Compound	Space group	Theory	Result
Nb5Ge2As	I4/mcm	r2SCAN meta-GGA	real part of the dielectric function at 633 nm 0.57; absorptive part ε2 of the complex permittivity for 633 nm light 19
FePt3Ni3	Cm	EAM (force field)	V/N 12.6 Å3/atom